Calculated properties

| crystal | symmetry | method | net moment per formula unit [μB] |
|---|---|---|---|
| V6MnGe | Pm-3 | r²SCAN | 0.06 |
| Fe6CoRh5 | Immm, #71 | r²SCAN | 26.78 |